DFT results

crystal, symmetry, theory, remark, result
Pt2Ga, Fm-3m, r2SCAN, -, 11 component of the elastic stiffness tensor in Voigt notation 274 GPa; 12 component of the elastic stiffness tensor in Voigt notation 151 GPa; 44 component of the elastic stiffness tensor in Voigt notation 44.2 GPa
Ca5Au2Ga, "I4/mcm, no. 140", r2SCAN, -, 11 component of the elastic stiffness tensor in Voigt notation 59.6 GPa; 12 component of the elastic stiffness tensor in Voigt notation 31.8 GPa; 13 component of the elastic stiffness tensor in Voigt notation 28.8 GPa; 33 component of the elastic stiffness tensor in Voigt notation 49.9 GPa; 44 component of the elastic stiffness tensor in Voigt notation 18.6 GPa; 66 component of the elastic stiffness tensor in Voigt notation 25.7 GPa
YMgPt2Ga2, "P-3m1, no. 164", r2SCAN, -, 11 component of the elastic stiffness tensor in Voigt notation 218 GPa; 12 component of the elastic stiffness tensor in Voigt notation 123 GPa; 13 component of the elastic stiffness tensor in Voigt notation 77.5 GPa; 33 component of the elastic stiffness tensor in Voigt notation 112 GPa; 44 component of the elastic stiffness tensor in Voigt notation 32.2 GPa; 14 component of the elastic stiffness tensor in Voigt notation 7.7 GPa
NiP4O11, "P21/c, no. 14", r2SCAN+U, -, 44 component of the elastic stiffness tensor in Voigt notation 30.0 GPa; 55 component of the elastic stiffness tensor in Voigt notation 40.5 GPa; 66 component of the elastic stiffness tensor in Voigt notation 30.8 GPa; 15 component of the elastic stiffness tensor in Voigt notation -12.3 GPa; 25 component of the elastic stiffness tensor in Voigt notation -4.2 GPa; 35 component of the elastic stiffness tensor in Voigt notation -29.5 GPa
Fe2CoAl2B2, "Cmmm, no. 65", r2SCAN, -, 44 component of the elastic stiffness tensor in Voigt notation 138 GPa; 55 component of the elastic stiffness tensor in Voigt notation 171 GPa; 66 component of the elastic stiffness tensor in Voigt notation 147 GPa
RbVO(SO4)2, "P212121, no. 19", r2SCAN, -, 44 component of the elastic stiffness tensor in Voigt notation 11.6 GPa; 55 component of the elastic stiffness tensor in Voigt notation 26.7 GPa; 66 component of the elastic stiffness tensor in Voigt notation 19.5 GPa
VO(SO4)·6H2O, P-1, r2SCAN+U+rVV10, -, 44 component of the elastic stiffness tensor in Voigt notation 10.7 GPa; 55 component of the elastic stiffness tensor in Voigt notation 13.5 GPa; 66 component of the elastic stiffness tensor in Voigt notation 21.2 GPa; 14 component of the elastic stiffness tensor in Voigt notation -2.9 GPa; 15 component of the elastic stiffness tensor in Voigt notation -3.8 GPa; 16 component of the elastic stiffness tensor in Voigt notation 5.1 GPa
Ta2CoSi2, "C2/m, no. 12", r2SCAN, -, 44 component of the elastic stiffness tensor in Voigt notation 156 GPa; 55 component of the elastic stiffness tensor in Voigt notation 129 GPa; 66 component of the elastic stiffness tensor in Voigt notation 148 GPa; 15 component of the elastic stiffness tensor in Voigt notation 12.4 GPa; 25 component of the elastic stiffness tensor in Voigt notation -1.5 GPa; 35 component of the elastic stiffness tensor in Voigt notation 5.5 GPa
Ti3Sn7O20, "Cmmm, no. 65", r2SCAN, -, 11 component of the elastic stiffness tensor in Voigt notation 441 GPa; 12 component of the elastic stiffness tensor in Voigt notation 12.9 GPa; 13 component of the elastic stiffness tensor in Voigt notation 157 GPa; 22 component of the elastic stiffness tensor in Voigt notation 436 GPa; 23 component of the elastic stiffness tensor in Voigt notation 156 GPa; 33 component of the elastic stiffness tensor in Voigt notation 443 GPa
MoRu3, "Imm2, no. 44", r2SCAN, -, 44 component of the elastic stiffness tensor in Voigt notation 181 GPa; 55 component of the elastic stiffness tensor in Voigt notation 155 GPa; 66 component of the elastic stiffness tensor in Voigt notation 168 GPa
SrLaPt10, "Pmmm, no. 47", r2SCAN, -, 11 component of the elastic stiffness tensor in Voigt notation 364 GPa; 12 component of the elastic stiffness tensor in Voigt notation 132 GPa; 13 component of the elastic stiffness tensor in Voigt notation 132 GPa; 22 component of the elastic stiffness tensor in Voigt notation 262 GPa; 23 component of the elastic stiffness tensor in Voigt notation 130 GPa; 33 component of the elastic stiffness tensor in Voigt notation 265 GPa
Li7Nb12O24, "P-1, no. 2", r2SCAN, -, 24 component of the elastic stiffness tensor in Voigt notation 0.2 GPa; 25 component of the elastic stiffness tensor in Voigt notation 0.4 GPa; 26 component of the elastic stiffness tensor in Voigt notation 0.0 GPa; 34 component of the elastic stiffness tensor in Voigt notation 0.1 GPa; 35 component of the elastic stiffness tensor in Voigt notation -1.6 GPa; 36 component of the elastic stiffness tensor in Voigt notation 0.0 GPa
RbVP2O7, P21/c, r2SCAN+U, -, 46 component of the elastic stiffness tensor in Voigt notation -0.3 GPa
Er(ClO4)3·H2O, "P-1, no. 2", r2SCAN, -, 45 component of the elastic stiffness tensor in Voigt notation -4.3 GPa; 46 component of the elastic stiffness tensor in Voigt notation -1.5 GPa; 56 component of the elastic stiffness tensor in Voigt notation 0.5 GPa
La8AuSn2, C2/m, r2SCAN, -, 11 component of the elastic stiffness tensor in Voigt notation 52.3 GPa; 12 component of the elastic stiffness tensor in Voigt notation 26.4 GPa; 13 component of the elastic stiffness tensor in Voigt notation 25.2 GPa; 22 component of the elastic stiffness tensor in Voigt notation 65.6 GPa; 23 component of the elastic stiffness tensor in Voigt notation 41.8 GPa; 33 component of the elastic stiffness tensor in Voigt notation 50.3 GPa
C4H6CdClN2O4P, "P-1, no. 2", r2SCAN+rVV10, -, 24 component of the elastic stiffness tensor in Voigt notation 9.1 GPa; 25 component of the elastic stiffness tensor in Voigt notation 1.0 GPa; 26 component of the elastic stiffness tensor in Voigt notation -15.5 GPa; 34 component of the elastic stiffness tensor in Voigt notation -0.1 GPa; 35 component of the elastic stiffness tensor in Voigt notation 6.8 GPa; 36 component of the elastic stiffness tensor in Voigt notation 0.6 GPa
Rh4Ir, "I4/m, no. 87", r2SCAN, -, 16 component of the elastic stiffness tensor in Voigt notation -36.3 GPa
Ba3Y2O6, "Pbam, no. 55", r2SCAN, -, 44 component of the elastic stiffness tensor in Voigt notation 23.7 GPa; 55 component of the elastic stiffness tensor in Voigt notation 29.9 GPa; 66 component of the elastic stiffness tensor in Voigt notation 36.4 GPa
Cu2O, Cmcm, r2SCAN, elastically unstable, 11 component of the elastic stiffness tensor in Voigt notation 292 GPa; 12 component of the elastic stiffness tensor in Voigt notation 55.4 GPa; 13 component of the elastic stiffness tensor in Voigt notation 54.4 GPa; 22 component of the elastic stiffness tensor in Voigt notation 68.5 GPa; 23 component of the elastic stiffness tensor in Voigt notation 57.8 GPa; 33 component of the elastic stiffness tensor in Voigt notation 69.5 GPa
C14H8AgN5, "C2/c, no. 15", r2SCAN+rVV10, -, 44 component of the elastic stiffness tensor in Voigt notation 4.4 GPa; 55 component of the elastic stiffness tensor in Voigt notation 25.8 GPa; 66 component of the elastic stiffness tensor in Voigt notation 5.7 GPa; 15 component of the elastic stiffness tensor in Voigt notation 11.3 GPa; 25 component of the elastic stiffness tensor in Voigt notation 7.5 GPa; 35 component of the elastic stiffness tensor in Voigt notation 36.6 GPa
GdY3O6, "C2, no. 5", r2SCAN, -, 11 component of the elastic stiffness tensor in Voigt notation 236 GPa; 12 component of the elastic stiffness tensor in Voigt notation 111 GPa; 13 component of the elastic stiffness tensor in Voigt notation 92.6 GPa; 22 component of the elastic stiffness tensor in Voigt notation 218 GPa; 23 component of the elastic stiffness tensor in Voigt notation 111 GPa; 33 component of the elastic stiffness tensor in Voigt notation 236 GPa
SiP2O7, "P21/c, no. 14", r2SCAN, -, 46 component of the elastic stiffness tensor in Voigt notation 1.5 GPa
YPt2Zn3, P6/mmm, r2SCAN, -, 11 component of the elastic stiffness tensor in Voigt notation 199 GPa; 12 component of the elastic stiffness tensor in Voigt notation 91.9 GPa; 13 component of the elastic stiffness tensor in Voigt notation 103 GPa; 33 component of the elastic stiffness tensor in Voigt notation 253 GPa; 44 component of the elastic stiffness tensor in Voigt notation 51.1 GPa
BaSrPt2Ga4, "Amm2, no. 38", r2SCAN, -, 44 component of the elastic stiffness tensor in Voigt notation 14.9 GPa; 55 component of the elastic stiffness tensor in Voigt notation 22.7 GPa; 66 component of the elastic stiffness tensor in Voigt notation 50.2 GPa